{"compound": "Pt₂PdTa", "space_group": "Pmmn", "method": "r2SCAN meta-GGA", "bulk modulus [GPa]": 268}
{"compound": "Ga₈Cu₃Pd", "space_group": "Pm-3m", "method": "r2SCAN meta-GGA", "bulk modulus [GPa]": 96}
{"compound": "Ba2ZrSnO6", "space_group": "Fm-3m", "method": "HSE06 hybrid DFT", "bulk modulus [GPa]": 164}
{"compound": "ZnLu₂BaSe₅", "space_group": "I4/mcm", "method": "DFT (PBEsol)", "bulk modulus [GPa]": 62}
{"compound": "C₄H₁₄Al₂N₂O₁₀P₂", "space_group": "P2₁/c", "method": "r2SCAN+rVV10", "bulk modulus [GPa]": 37}
{"compound": "RuTiLiP", "space_group": "F-43m", "method": "optPBE-vdW", "bulk modulus [GPa]": 158}
{"compound": "CuSnSbS4", "space_group": "Imma", "method": "r2SCAN meta-GGA", "bulk modulus [GPa]": 71}
{"compound": "Nb₂LaCsO₇", "space_group": "Pmc2₁", "method": "r2SCAN meta-GGA", "bulk modulus [GPa]": 74}
{"compound": "LaRhIn", "space_group": "P-62m", "system": "no spin", "method": "r2SCAN meta-GGA", "bulk modulus [GPa]": 91}
{"compound": "PdNiSr₆", "space_group": "P-31c", "method": "r2SCAN meta-GGA", "bulk modulus [GPa]": 18}
{"compound": "In₄Ga₈AsPSb₁₀", "space_group": "Cm", "method": "PET-OMAD-S (machine-learned potential)", "bulk modulus [GPa]": 47}
{"compound": "In₆PdBa", "space_group": "P4/mmm", "method": "r2SCAN meta-GGA", "bulk modulus [GPa]": 53}